Calculated properties

| Compound | Symmetry | System | Method | Remark | Result |
|---|---|---|---|---|---|
| InCl | Cmcm | electrons | r2SCAN with spin–orbit coupling | - | highest power factor over relaxation time (300 K) 9.3 ×10¹⁰ W/(m K² s); highest power factor over relaxation time (600 K) 27 ×10¹⁰ W/(m K² s); highest power factor over relaxation time (900 K) 48 ×10¹⁰ W/(m K² s) |
| PbSe3 | P21/m | holes | HSE06 with spin–orbit coupling | - | highest power factor over relaxation time (300 K) 24 ×10¹⁰ W/(m K² s); highest power factor over relaxation time (600 K) 54 ×10¹⁰ W/(m K² s); highest power factor over relaxation time (900 K) 77 ×10¹⁰ W/(m K² s) |
| BaHf2Mg2O7 | I4/mmm | negative charge carriers (e⁻) | r2SCAN with spin–orbit coupling | - | highest power factor over relaxation time (300 K) 8.6 ×10¹⁰ W/(m K² s); highest power factor over relaxation time (600 K) 22 ×10¹⁰ W/(m K² s); highest power factor over relaxation time (900 K) 45 ×10¹⁰ W/(m K² s) |
| Mg2TaN3 | C2/c | holes | HSE06 with spin–orbit coupling | - | highest power factor over relaxation time (300 K) 3.7 ×10¹⁰ W/(m K² s); highest power factor over relaxation time (600 K) 11 ×10¹⁰ W/(m K² s); highest power factor over relaxation time (900 K) 25 ×10¹⁰ W/(m K² s) |
| AsBaCu | P63/mmc | negative charge carriers (e⁻) | HSE06 with spin–orbit coupling | - | highest power factor over relaxation time (300 K) 7.8 ×10¹⁰ W/(m K² s); highest power factor over relaxation time (600 K) 20 ×10¹⁰ W/(m K² s); highest power factor over relaxation time (900 K) 44 ×10¹⁰ W/(m K² s) |
| anti-K2NiF4-type As2Ba4O | - | negative charge carriers (e⁻) | HSE06 with spin–orbit coupling | - | highest power factor over relaxation time (300 K) 2.5 ×10¹⁰ W/(m K² s); highest power factor over relaxation time (600 K) 6.6 ×10¹⁰ W/(m K² s); highest power factor over relaxation time (900 K) 11 ×10¹⁰ W/(m K² s) |
| CsCu3O2 | P-3m1 | holes | HSE06 with spin–orbit coupling | - | highest power factor over relaxation time (300 K) 14 ×10¹⁰ W/(m K² s); highest power factor over relaxation time (600 K) 35 ×10¹⁰ W/(m K² s); highest power factor over relaxation time (900 K) 55 ×10¹⁰ W/(m K² s) |
| AlAsCdSe | R3m | holes | r2SCAN with spin–orbit coupling | - | highest power factor over relaxation time (300 K) 7.2 ×10¹⁰ W/(m K² s); highest power factor over relaxation time (600 K) 24 ×10¹⁰ W/(m K² s); highest power factor over relaxation time (900 K) 49 ×10¹⁰ W/(m K² s) |
| BaCaSn | Pnma | negative charge carriers (e⁻) | r2SCAN with spin–orbit coupling | The undoped crystal's own electrons and holes change the coefficient by 10 μV/K or more up to 10¹⁸ per cm³ at 600 K and up to 10¹⁹ at 900 K, and the second set's often at heavier doping and lower temperature too. Those values hang on the gap, and on giving electrons and holes the same relaxation time. r2SCAN usually makes a gap too narrow. HSE06 gives these bands a gap of 0.57 eV | highest power factor over relaxation time (with a coefficient of at least 100 microvolt per K, 300 K) 3.0 ×10¹⁰ W/(m K² s); highest power factor over relaxation time (with a coefficient of at least 100 microvolt per K, 600 K) 9.7 ×10¹⁰ W/(m K² s) |
| Ir2P2Sr | P3221 | negative charge carriers (e⁻) | r2SCAN with spin–orbit coupling | The undoped crystal's own electrons and holes change the coefficient by 10 μV/K or more up to 10¹⁸ per cm³ at 300 K, up to 10²⁰ at 600 K and up to 10²⁰ at 900 K, and the second set's often at heavier doping and lower temperature too. Those values hang on the gap, and on giving electrons and holes the same relaxation time. r2SCAN usually makes a gap too narrow. HSE06 gives these bands a gap of 0.51 eV | highest power factor over relaxation time (300 K) 18 ×10¹⁰ W/(m K² s); highest power factor over relaxation time (600 K) 39 ×10¹⁰ W/(m K² s); highest power factor over relaxation time (900 K) 48 ×10¹⁰ W/(m K² s) |
| ordered Mg0.75Zn0.25S | P-43m | negative charge carriers (e⁻) | HSE06 with spin–orbit coupling | - | highest power factor over relaxation time (with a coefficient of at least 100 microvolt per K, 900 K) 10 ×10¹⁰ W/(m K² s) |
| Cu2MgS2Se2Si | Fmm2 | holes | r2SCAN with spin–orbit coupling | - | highest power factor over relaxation time (300 K) 23 ×10¹⁰ W/(m K² s); highest power factor over relaxation time (600 K) 53 ×10¹⁰ W/(m K² s); highest power factor over relaxation time (900 K) 70 ×10¹⁰ W/(m K² s) |